Calculated properties

According to HSE06, cubic Ba₂TlTaO₆ (barium thallium tantalum oxide) (Fm3̄m, #225) (+0.8% uniaxial strain along [001]) has a density of 8.422 g/cm^3, a nearest-neighbor distance averaged over all atoms of 2.201 Å, a minimum first-shell coordination distance d_min of O of 1.978 Å, a longest O bond length in the first coordination shell of 2.252 Å and a mean lateral strain ε_lat of -0.241 %.
At the r2SCAN level, cubic Nb₆InSi (niobium indium silicide) (Pm3̄, #200) shows a niobium 4d density of states at the Fermi energy per eV per niobium atom of 1.43, an indium 5s density of states at the Fermi energy per eV per indium atom of 0.035, an indium 5p density of states at the Fermi energy per eV per indium atom of 0.48 and a silicon 3p density of states at the Fermi energy per eV per silicon atom of 0.37.
According to r2SCAN+rVV10, Cmcm BaPd (010) on top of Pm3̄m BaSnO₃ (100) has a shortest interfacial contact distance of 2.65 Å and an interfacial dipole energy of -1.53 eV.
According to r2SCAN, monoclinic Pb₃ZrTi₂O₉ (lead zirconium titanium oxide) (Cm, #8) has a G of 38.7 GPa, an E-modulus of 101 GPa, a transverse contraction ratio of 0.30, a density of 7.83 g/cm^3, a bulk modulus (K) of 58.8 GPa and an A_U of 7.1.
According to r2SCAN, NdAlO3 (R-3c) has a maximum phonon frequency of 774 cm⁻¹, an arithmetic mean of the phonon frequencies of 387 cm⁻¹, a Debye temperature Θ_D based on the mean phonon frequency ⟨ω⟩ of 742 K, a max. phononic bandgap width of 0 cm⁻¹, a zero-point energy of 72.0 meV per atom and an isochoric specific heat capacity (298 K) of 0.418 kJ/(kg K).
At the PBEsol level, Fe2CoZn (P4mm) shows an average volume per atom of 11 Å^3/atom.
According to PBEsol, Mg3CdHg2S6 (C2/m) (remark: without LO-TO splitting) has a highest Γ-point phonon frequency of 402 cm⁻¹.
At the r2SCAN level, orthorhombic intermetallic LaCu₂Zn₁₀ (Fmmm, #69) shows a magnitude of the Cu quadrupole coupling constant of 8.04 MHz and a highest-frequency Cu NQR line of 4.17 MHz.
According to r2SCAN+U, monoclinic K₂NiRh₂O₆ (potassium nickel rhodium oxide) (C2/m, #12) has a number of 2p electrons per oxygen atom in filled states of 4.9 and a VBM-referenced center of mass of the occupied O 2p partial DOS of -3.68 eV.
According to r2SCAN+rVV10 shifted to the HSE06 gap, ZnGaAlTe4 (I-4) has a n_o(589 nm) of 3.25 and an index of refraction along c at a wavelength of 589 nm of 3.31.
According to r2SCAN+rVV10, P-3m1 Ag2F(10-10) on I4/mcm Zr2Si(001) has a work of interfacial separation of 3.69 J m⁻², a shortest interfacial contact distance of 2.15 Å and a ΔΦ (film relative to the substrate) of 0.97 eV.
According to r2SCAN+rVV10, orthorhombic intermetallic IrIn₆Bi₂ (Amm2, #38) has a width of the energy range where the principal components of Re ε differ in sign of 0.00 eV and an absorptive part ε_2 of the interband dielectric function averaged from 800 to 2500 nm of 55.
According to r2SCAN, orthorhombic ordered Sn₀.₁Ge₀.₃Si₀.₆ (Imm2, #44) (+3% biaxial strain in the (100) plane) has a longest Ge bond length in the first coordination shell of 2.634 Å and a strain perpendicular to the (100) plane of -1.145 %.
At the OFR2 level, hexagonal intermetallic Mo₂Ru₃Ni (P6̄m2, #187) shows an electronic DOS in a window of about ±0.4 eV centered on the Fermi energy of 1.124 states/eV per atom, a spin polarisation of the electronic states near the Fermi level of -6.57 % and a maximum spin magnetic moment on a single atom of 0.288 μB.
According to r2SCAN, hexagonal Sc₅Ge₃S (P6₃/mcm, #193) (remark: metallic, and in good metals electrons carry most of the heat) has an electronic thermal conductivity from the Wiedemann–Franz law at 300 K of 6.9 W/(m K), a K/μ of 1.36, a longitudinal speed of sound of 6.38 km s⁻¹, a transverse elastic wave velocity v_t of 3.88 km s⁻¹, a mean sound velocity v_m of 4.29 km s⁻¹, a θ_D of 478 K and a theoretical minimum κ_L of 1.1 W/(m K).
At the r2SCAN level, a neutral O vacancy (4-fold site) in RbFeS2O8 (P-3) (36-atom cell) (remark: not the ground state) shows a calculated largest energy gap near the Fermi level of 1.305 eV and a calculated electronic gap between occupied and empty levels of 1.305 eV.
At the r2SCAN+rVV10 level, triclinic C₈H₈N₂O₂ (P1̄, #2) shows a hole eff. mass (16° from ab-plane normal) of 9.8 m₀, an effective hole mass 14° away from the [111̄] direction of 21 m₀ and an effective hole mass 12° away from the [11̄0] direction of 38 m₀.
According to HSE06, tetragonal intermetallic VNi₆Bi (P4/mmm, #123) (-3% biaxial strain in the (001) plane, other dimensions held) has a minimum optical phonon frequency ω_min at the Γ point (imaginary modes negative) of 62.62 cm⁻¹.
According to r2SCAN, monoclinic BiTiS₂ (bismuth titanium sulfide) (P2/c, #13) has an average Bi Bader charge of 0.42 e, an average Ti Bader charge of 1.76 e and an average S Bader charge of -1.09 e.
According to r2SCAN+rVV10, AgMn2InTe4 (I-42m) has a m_e* of 0.78 m₀.
At the HSE06 level, a Ge_As center in triclinic In₃AsSe₆ (P1̄, #2) shows a (1+/1−) level relative to the valence band maximum of 0.77 eV and a (1+/1−) level's depth below the conduction band minimum of 0.64 eV.
At the PBEsol level, BaScB2O6 (R-3) shows an electronic DOS in a window of about ±0.2 eV centered on the Fermi energy of 0.564 states/eV per atom.
At the r2SCAN+rVV10 level, non-crystalline Te-Sb-Ge-Se (27 at.% Sb, 17 at.% Ge and 6 at.% Se, balance Te) (remark: a learned potential made the glass) shows a density of 5.62 g/cm^3.
According to HSE06, orthorhombic SiSb₂ (Pbam, #55) has a calculated monolayer band gap of 1.64 eV.
As measured, MnPSe3 (R-3) has an optical gap of 2.5 eV. According to r2SCANh, rhombohedral MnPSe₃ (R3̄, #148) has a calculated VBM–CBM gap of 2.5 eV.
At the r2SCAN level, tetragonal Mg₂Rh₄Pt₂B (magnesium rhodium platinum boride) (I4/mmm, #139) shows a real part of the dielectric constant at a wavelength of 633 nm of -9.0 and an imaginary dielectric function ε_2(633 nm) of 17.
According to HSE06, hexagonal intermetallic MnAl₂ (P6/mmm, #191) (remark: not the ground state) has an E_f of 0.0 eV/atom.
At the r2SCAN level, hexagonal intermetallic Sc₃AgAl₃Sn₂ (P6̄2m, #189) shows a G of 41.7 GPa, an E-modulus of 108 GPa, a transverse contraction ratio of 0.29, a density of 5.15 g/cm^3, a bulk modulus (K) of 84.9 GPa and an A_U of 0.28.
According to PBEsol, Ta4Ga2CN (P-3m1) (on the lattice of Ta4Al2CN) has a calculated VBM–CBM gap of 0.0 eV.
At the r2SCAN level, La2IrAgAl (P21/m) shows a G of 14.3 GPa, an E-modulus of 39.6 GPa, a transverse contraction ratio of 0.39, a density of 8.09 g/cm^3, a bulk modulus (K) of 58.1 GPa and an A_U of 2.7.
According to r2SCAN, the triclinic intermetallic La₂Ru₂Ga₃ (001) surface (P1̄, #2) (Ga-terminated, with La beneath) has a mean of the two principal surface stresses (tension positive) of -0.5 N/m.
At the r2SCAN+rVV10 level, trigonal La₂PI₂ (P3̄m1, #164) shows a small-sphere absorption in water over the 400–700 nm range of 8.1 μm²/μm³ and a small-sphere absorption in water over the 700–1350 nm range of 13 μm²/μm³.